{"compound": "Cd3HgSe2S2", "space_group": "Pm", "method": "GGA-PBE", "ΔE_mix vs. Pm Cd3HgSe4 and Pm Cd3HgS4 [meV per atom]": 4.055}